formula; symmetry; functional; remark; result
calcium bismuth fluoride (CaBi2F11); Ibam, #72; DFT (r2SCAN); -; "closest Bi–F contact distance 2.06 Å; closest Ca–F contact distance 2.36 Å"
rhombohedral Ba3As2O8(0001)/trigonal Pd3P2S8(0001) junction; -; r2SCAN+rVV10 with HSE06 band edges; -; "valence-band offset (Ba3As2O8 minus Pd3P2S8) 0.75 eV; conduction-band offset (Ba3As2O8 minus Pd3P2S8) 4.49 eV"
ordered Mg0.4Cd0.2Zn0.4Se; Imm2, #44; r2SCAN+rVV10; without LO-TO splitting; highest phonon wavenumber at q = 0 (without LO–TO splitting) 312 1/cm
PbGe3Si; Imm2, #44; DFT-PBEsol; -; lowest optical phonon frequency at Γ (imaginary shown as negative) 29.11 1/cm
CdGeCl6; R-3; DFT-PBEsol; doubtful; hole effective mass (harmonic mean over directions) 1.800 m_e
Ag2CuAsS4; I-42m; AFQMC on cohesion (against r2SCAN); -; AFQMC correction to the cohesive energy 0.02 eV atom⁻¹
strontium calcium iridium oxide (Sr2CaIrO6); Fm-3m, #225; DFT (r2SCAN); -; ΔE_f -2.32 eV atom⁻¹
Hf6Sn2O; P4/mnc; DFT (r2SCAN); -; net magnetic moment μ 0.00 μB per atom
Pm-3m CsCl(100) on F-43m GaAs(100), fit 2; -; r2SCAN+rVV10; -; "d_min (film–substrate) 2.57 Å; interface dipole Δ -0.721 eV"
ScVAsSe2; P21/m, #11; r2SCAN+rVV10; -; net magnetic moment μ 0.00 μB per atom
VFeIrAl; F-43m; r2SCAN+SOC; -; magneto-crystalline anisotropy energy density K_MCA -3.27 MJ/m³
BaPtCuAl5; Imm2; DFT (r2SCAN); -; "44 component of the elastic stiffness tensor in Voigt notation 51.2 GPa; 55 component of the elastic stiffness tensor in Voigt notation 54.8 GPa; 66 component of the elastic stiffness tensor in Voigt notation 73.4 GPa"